Calculated properties

compound	symmetry	case	method	remark	top optical phonon [cm⁻¹]
Nb7Ru	I4/mmm	-	PET-OMat-S (machine-learned potential)	without LO-TO splitting	237
Sc2Ge2O7	Fd-3m	-	r2SCAN0	without LO-TO splitting	883
Zn2Hg4Se3S3	P1	-	DFT (r2SCAN)	without LO-TO splitting	304
Mg2SeTe	P3m1	at 3 GPa	DFT (r2SCAN)	without LO-TO splitting	323
TlBiTe2	R3m	-	hybrid DFT (HSE06)	without LO-TO splitting	121
NaYIn2Cl6	R3	-	PET-MAD-S 1.6 (machine-learned potential)	without LO-TO splitting	274
InGa2Al3N6	P3m1	-	DFT (PBEsol)	without LO-TO splitting	812
CdCuOS	P4/nmm	-	hybrid DFT (HSE06)	doubtful: it relaxed to a cell whose proportions differ from the given one's by over 8%; without LO-TO splitting	618
Lu8Fe2InGa5	I4/mmm	-	PET-OMat-S (machine-learned potential)	without LO-TO splitting	172
half-Heusler MgPtSb	-	-	hybrid DFT (HSE06)	without LO-TO splitting	242
MnIn2Se2S2	C2	-	r2SCAN+rVV10	without LO-TO splitting	311
Al3PSb2	P3m1	-	DFT (PBEsol)	without LO-TO splitting	427
Ca2SiO4	Pbam	-	DFT (PBEsol)	without LO-TO splitting	854
TiW2Al6	C222	-	PET-MAD-S 1.6 (machine-learned potential)	without LO-TO splitting	387
KICl	Cm	-	DFT (PBEsol)	without LO-TO splitting	275
Zr4PbGe	Imma	-	DFT (PBEsol)	without LO-TO splitting	246